First-principles data

intermetallic Ba8CaAu4 (#12) by DFT-r2SCAN -> enthalpy of formation -0.49 eV/atom
ZnMg5Se4Te2 (#156) by vdW-DF3-opt1 (remark: doubtful: it includes the strain energy of another functional's geometry) -> enthalpy of formation -1.01 eV/atom
SCl2 (P212121) by r²SCAN+rVV10 -> enthalpy of formation -0.25 eV/atom
intermetallic TiIr6Rh (#225) by DFT (LDA) (remark: doubtful: it includes the strain energy of another functional's geometry) -> enthalpy of formation -0.36 eV/atom
NaSbO2 (#15) by PBEsol+D3(BJ) (remark: doubtful: it includes the strain energy of another functional's geometry) -> enthalpy of formation -1.62 eV/atom
RuP4O11 (#2) by r²SCAN+rVV10 -> enthalpy of formation -1.97 eV/atom
Mg3CoO4 (magnesium cobalt oxide) (#65) by r²SCAN+U -> enthalpy of formation -2.59 eV/atom
ErSi (Cmcm) by BLYP -> enthalpy of formation -0.66 eV/atom
MnCu4S5 (manganese copper sulfide) (#82) by DFT-HSE06 (remark: doubtful: it includes the strain energy of another functional's geometry) -> enthalpy of formation -0.27 eV/atom
NaSrIrH6 (sodium strontium iridium hydride) (#156) by r²SCAN+rVV10 -> enthalpy of formation -0.57 eV/atom
Ag2CaPbCl6 (R3) by PBEsol+D3(BJ) (remark: doubtful: it includes the strain energy of another functional's geometry) -> enthalpy of formation -1.27 eV/atom
ordered Mg0.5Zn0.5As (#29) by r²SCAN+rVV10 -> enthalpy of formation -0.38 eV/atom
InCr3S5 (C2/m) by DFT-r2SCAN -> enthalpy of formation -0.95 eV/atom
Cu4Te5O12Cl4 (P4/n) by DFT-r2SCAN -> enthalpy of formation -0.96 eV/atom
VGe2 (vanadium germanide) (#180) by DFT-PBEsol -> enthalpy of formation -0.27 eV/atom
Co7Pt2B (cobalt platinum boride) (#63) by DFT-r2SCAN -> enthalpy of formation -0.05 eV/atom
WMoSe3S (P-6m2) by r²SCAN+rVV10 -> enthalpy of formation -0.75 eV/atom
BaZr2As2 (barium zirconium arsenide) (#139) by PET-MAD-S 1.6 (machine-learned potential) -> enthalpy of formation -1.13 eV/atom
CoSe5 (cobalt selenide) (#10) by DFT-r2SCAN -> enthalpy of formation -0.07 eV/atom
CsMgScBr6 (cesium magnesium scandium bromide) (#149) by r²SCAN+rVV10 -> enthalpy of formation -1.89 eV/atom
Cs2BeBr4 (cesium beryllium bromide) (#62) by r²SCAN+rVV10 -> enthalpy of formation -1.75 eV/atom
HfV5C3N3 (P3m1) by DFT (LDA) (remark: doubtful: it includes the strain energy of another functional's geometry) -> enthalpy of formation -0.92 eV/atom
Ba2Cd2Au4ZnAg (#21) by vdW-DF-C09 -> enthalpy of formation -0.44 eV/atom
K2NpW3O12 (potassium neptunium tungsten oxide) (#166) by r²SCAN+U -> enthalpy of formation -2.45 eV/atom
intermetallic TiNi2Al3 (#123) by DFT-r2SCAN -> enthalpy of formation -0.61 eV/atom
MgNi5Sb (magnesium nickel antimonide) (#123) by DFT-r2SCAN -> enthalpy of formation -0.03 eV/atom
Ba4LaO5 (I4) by r²SCAN+rVV10 -> enthalpy of formation -2.91 eV/atom
CeNi2F8 (cerium nickel fluoride) (#12) by r²SCAN+U -> enthalpy of formation -2.85 eV/atom
Ti3InC (titanium indium carbide) (#63), non-spin-polarized by DFT-r2SCAN -> enthalpy of formation -0.61 eV/atom
intermetallic Mg3RhIn4 (#139) by DFT-r2SCAN -> enthalpy of formation -0.19 eV/atom
La2NiAgC (lanthanum nickel silver carbide) (#123) by DFT-r2SCAN -> enthalpy of formation -0.28 eV/atom
Sr4Ag6HgCd(AsO4)6 (#1) by r²SCANh -> enthalpy of formation -1.56 eV/atom